Calculated properties

scandium tantalum carbide (Sc2TaC2) [C2/c, monoclinic], (001) biaxial strain, ε∥ = -3%, ε⊥ = 0 by DFT-PBEsol => density of states within about 0.2 eV of the Fermi level 0.389 states/eV per atom, energy relative to the unstrained cell 31.41 meV/atom, mean in-plane stress, positive in tension -12.70 GPa
lanthanum manganese cobalt silicide (La2MnCoSi6) [Amm2, orthorhombic], biaxial ε∥ = -2.25%, (001) plane by DFT (r2SCAN) => lowest optical phonon at the zone centre (negative if imaginary) 108.7 cm⁻¹
C11H15N5O6 [P21] by r2SCAN+rVV10 => nearest neighbours (H–O) 0.98 Å, nearest neighbours (H–N) 1.02 Å, nearest neighbours (C–H) 1.08 Å, nearest neighbours (O–N) 1.23 Å, nearest neighbours (C–N) 1.31 Å, nearest neighbours (C–O) 1.42 Å
potassium bismuth tin sulfide (K2Bi2SnS6) [C2/m, monoclinic] by r2SCAN+rVV10 => band centre from the valence band top (filled shells, Sn 5s) -7.94 eV, electrons per atom (filled shells, Sn 5p) 2.0, electrons per atom (filled shells, S 3p) 4.8, band centre from the valence band top (filled shells, S 3p) -2.15 eV
lanthanum aluminum silicide (La4AlSi3) [Pmm2, orthorhombic], (0 0 1)-oriented surface, La termination above Si, Si, La and La and, on the other side, La termination above Al by DFT (r2SCAN) => mean surface energy 0.66 J/m², mean tensile surface stress averaged over directions 1.2 N/m
thallium scandium uranium sulfide (Tl4Sc3US8) [R-3m, rhombohedral] by DFT (r2SCAN) => largest spin moment within a sphere 2.31 μB
amorphous Si15Ge5Se80 by r2SCAN+rVV10 (remark: a learned potential made the glass) => density 3.786 g/cm³, Young's modulus 11.668 GPa, mean coordination 2.400, mean bond length 2.328 Å, formation energy -0.191 eV/atom
La8Ti7IrNb7WO48 [P1, triclinic] by r2SCANh => calculated band gap with spin-orbit coupling 1.91 eV, density 5.96 g/cm³, energy above competing phases 12 meV/atom
tin arsenide (SnAs3) [Pmm2, orthorhombic] by DFT (r2SCAN) => permittivity at 633 nm (ε1) -5.1, permittivity at 633 nm (ε2) 31
SrZr0.875Hf0.125O3 [I4/mcm, tetragonal], random alloy by hybrid DFT (HSE06) (remark: The cell didn't keep the structure that is given, since the atoms of one kind of site moved 0.37 Å together, so its values are those of a distorted form) => calculated band gap with spin-orbit coupling 5.23 eV, calculated least direct gap 5.54 eV
Ba15LaAcSn15O48 [P1, triclinic] by B3LYP => density 6.95 g/cm³, energy above competing phases 26 meV/atom
intermetallic Ti5PtZn2 [I4/mmm, tetragonal] by DFT (r2SCAN) => magnetic moment 0.0 μB per atom
KBe2BO3Cl2 [R32] by SCAN (remark: doubtful: it includes the strain energy of another functional's geometry) => formation energy -2.6 eV per atom
Ca4Sb2N [I4/mmm], (100) surface, 4.7 Å film by DFT (r2SCAN) (remark: doubtful) => density of states within about 0.2 eV of the Fermi level 0.981 states/eV per atom
intermetallic ZrZn2 [P6/mmm, hexagonal] by DFT (r2SCAN) => electrons per atom (filled shells, Zr 4d) 3.6, band centre from the Fermi level (filled shells, Zr 4d) -1.65 eV, electrons per atom (filled shells, Zn 3d) 9.9, band centre from the Fermi level (filled shells, Zn 3d) -7.17 eV
ZnAlNOF6 [Imma] by hybrid DFT (HSE06) => calculated least direct gap 2.39 eV
AgNi(CO3)2 (1 1 -1) [C2/c, monoclinic], 2 O termination above C, from the bulk band edges by r2SCAN+U => surface ionization energy 6.7 eV
Sr2ZnAsP [Cmc21, orthorhombic], absolute temperature 600 K by r2SCAN+rVV10 => median speed (heat carriers along the best direction) 2.1 km/s, median lifetime (heat carriers along the best direction) 3.5 ps
rubidium cobalt chromium sulfide (Rb2CoCrS4) [Fddd, orthorhombic] by r2SCAN+rVV10 => hole mass (along a) 1.5 m_e, hole mass (along b) 17 m_e, hole mass (along c) 37 m_e
Zn4Se3S [R3m] by Boltzmann equation in r2SCAN => share of the lattice thermal conductivity that is tunnelling between modes at 300 K by the Boltzmann equation in r2SCAN 2.00 %, ratio of the best direction's lattice thermal conductivity to the worst's at 300 K by the Boltzmann equation in r2SCAN 1.11, lattice thermal conductivity in its worst direction at 300 K by the Boltzmann equation in r2SCAN 14.27 W/(m K), mean width of the phonons, as a share of their frequency, at 300 K by the Boltzmann equation in r2SCAN 1.40 %, mean lattice thermal conductivity at 300 K by the Boltzmann equation in r2SCAN 15.35 W/(m K), mean lattice thermal conductivity in r2SCAN at 300 K in grains of 20 nm 3.2 W/(m K)
copper oxide (Cu2O) [P21/m, monoclinic] by HSE06 + spin-orbit coupling => undoped carriers of each sign (300 K) 4.5e+15 per cm³, undoped carriers of each sign (600 K) 4.3e+17 per cm³, undoped carriers of each sign (900 K) 2.6e+18 per cm³
magnesium tungsten molybdenum oxide (Mg2WMoO6) [P21/c, monoclinic] by r2SCAN+U => energy above hull 83 meV/atom, density 6.52 g/cm³
Tl2Sb2O(PO4)2 [P-1, triclinic] by G0W0 with spin-orbit coupling => calculated band gap 4.8 eV
intermetallic PtRhIn2 [P4/mmm, tetragonal] by DFT-PBEsol (remark: without LO-TO splitting) => highest zone-center phonon 192 cm⁻¹